We ran rev-vdW-DF2 on a germanium atom occupying a gallium lattice site (Ge$_{Ga}$) (site 1 of 4) in ordered GaTe$_{0.25}$Se$_{0.75}$ (No. 186) (12.5% Ge-doped) and found that its calculated gap between filled and empty levels is 0.000 eV.
In experiments on CaLa2S4 (Th3P4 type, I-43d), the density is 4.48 g/cm³ (direct density measurement). We ran r2SCAN+rVV10 on CaLa$_2$S$_4$ (No. 62) and found that its energy above hull is 103 meV/atom, its cohesive energy is 5.70 eV/atom and its density is 3.96 g/cm³.
We ran r2SCAN meta-GGA on CdHfN$_2$ (No. 141) and found that its formation energy is -0.91 eV/atom.
When Ra$_3$Am$_2$MoO$_9$ (No. 164) is calculated with r2SCAN meta-GGA, the site moments (Am) is 5.10 μB and the site moments (Mo) is 0.32 μB.
When AgCuHgSiS$_4$ (No. 82) is calculated with r2SCAN meta-GGA, the bulk over shear modulus is 3.22, the longitudinal sound speed is 4.38 km/s, the transverse sound speed is 2.05 km/s, the mean sound speed is 2.31 km/s, the Debye temperature is 250 K and the minimum lattice thermal conductivity is 0.63 W/(m K).
We ran r2SCAN meta-GGA on Cu$_2$NiSiS$_4$ (No. 42) and found that its elastic constant (C11) is 145 GPa, its elastic constant (C12) is 41.0 GPa, its elastic constant (C13) is 68.1 GPa, its elastic constant (C22) is 169 GPa, its elastic constant (C23) is 68.7 GPa and its elastic constant (C33) is 119 GPa.
When SrCo$_2$Sb$_2$ (No. 139) is calculated with r2SCAN meta-GGA, the mean interband ε2 from 800 to 2500 nm is 17.
We ran r2SCAN meta-GGA on WP$_3$ (No. 62) and found that its density is 7.11 g/cm³, its energy above competing phases is 100 meV/atom, its cohesive energy is 4.77 eV/atom and its states at Fermi level is 0.34 per eV per atom.
We ran r2SCAN meta-GGA on V$_2$RhPt$_5$ (No. 55) and found that its magnetic moment is 0.24 μB/atom.
We ran r2SCAN meta-GGA on K$_2$Ga$_3$ (No. 139) and found that its energy above hull is 0.0 meV/atom, its cohesive energy is 2.27 eV/atom and its density is 3.49 g/cm³.
We ran r2SCAN with HSE06 band edges on a missing oxygen atom (v$_{O}$) in Ca$_3$SiO (No. 74) (under the most favorable growth conditions for the defect) (remark: further charges may be stable) and found that its formation energy with Fermi level at valence band top (charge +1) is 0.70 eV and its formation energy with Fermi level at valence band top (charge 0) is 0.82 eV.
We ran r2SCAN+SOC on p-type carriers in Sr$_3$In$_4$Pb (No. 63) (remark: The undoped crystal's own electrons and holes change the coefficient by 10 μV/K or more up to 10²⁰ per cm³ at 300 K, up to 10²¹ at 600 K and up to 10²¹ at 900 K, and the second set's often at heavier doping and lower temperature too. Those values hang on the overlap, and on giving electrons and holes the same relaxation time. r2SCAN can close a real gap. HSE06 gives these bands no gap) and found that its highest power factor over relaxation time (300 K) is 1.2 ×10¹⁰ W/(m K² s), its highest power factor over relaxation time (600 K) is 2.7 ×10¹⁰ W/(m K² s) and its highest power factor over relaxation time (900 K) is 3.8 ×10¹⁰ W/(m K² s).
When SrPt$_2$InSb (No. 11) is calculated with r2SCAN meta-GGA, the colour CIELAB (L*) is 80, the colour CIELAB (a*) is -3, the colour CIELAB (b*) is 15 and the colour CIELAB (C*) is 16.
We ran r2SCAN meta-GGA on Ti$_2$Rh (No. 139) and found that its field gradient Vzz (Ti) is 1.16 ×10²¹ V/m², its field gradient's asymmetry (Ti) is 0.00, its quadrupole coupling size (Ti) is 6.93 MHz, its highest NQR line (Ti) is 1.49 MHz, its field gradient Vzz (Rh) is -1.25 ×10²¹ V/m² and its field gradient's asymmetry (Rh) is 0.00.
We ran r2SCAN+rVV10 on AgCu2AsTe4 (I-42m) and found that its shear modulus is 19 GPa and its Young's modulus is 51 GPa.
When K$_2$LiSnF$_6$ (No. 166) is calculated with r2SCAN shifted to the HSE06 gap, the onset of direct absorption at 1 per μm is 3.67 eV, the calculated onset above band gap is 0.15 eV, the onset of direct absorption at 10 per μm is 4.86 eV, the direct absorption at 589 nm is 0.00 per μm and the efficiency of an ideal solar cell 0.5 μm thick by direct absorption is 0.6 %.
When Ba2CuSe3 (P4/nmm) is calculated with r2SCAN meta-GGA, the density is 5.40 g/cm³, the energy above competing phases is 9 meV/atom, the cohesive energy is 4.25 eV/atom and the states at Fermi level is 0.27 per eV per atom.
We ran r2SCAN+rVV10 on Ba$_3$Zn (No. 63) and found that its density is 4.12 g/cm³.
When the (103) surface of Hf2Au (I4/mmm) (ending in Hf2Au over Hf2Au) is calculated with r2SCAN meta-GGA, the outer atoms move out from slab middle (Hf) is -0.02 Å and the outer atoms move out from slab middle (Au) is -0.16 Å.
When SiO2 (phase not stated) is measured, the surface electron affinity is 0.9 eV. We ran r2SCAN meta-GGA on a (0001)-oriented surface of low quartz (SiO$_2$) (thickness t = 9.1 Å) and found that its surface electron affinity is 4.29 eV.
When a neutral Al vacancy (next to 9 Al and 3 Cu) in Cu2Al5 (R-3m) (49-atom cell) is calculated with HSE06 hybrid DFT, the density of states within about 0.4 eV of the Fermi level is 0.288 states/eV per atom.
We ran r2SCAN+rVV10 with HSE06 band edges on a bilayer with WTeSe on top of W$_{0.75}$Mo$_{0.25}$S$_2$ (remark: this method failed a lab check: barrier for holes) and found that its hole barrier from the lower sheet into the upper is -0.566 eV.
When K$_3$SiS$_3$ (No. 12) is calculated with r2SCAN+rVV10, the elastic constant (C46) is -2.1 GPa.
We ran r2SCAN meta-GGA on the 99Ru Mössbauer spectrum of CaRu2Zn2C (P4/mmm) and found that its isomer shift against Ru metal (Ru) is -0.32 mm/s, its quadrupole coupling (Ru) is 0.89 mm/s, its field gradient Vzz (Ru) is 11.5 ×10²¹ V/m² and its field gradient's asymmetry (Ru) is 0.18.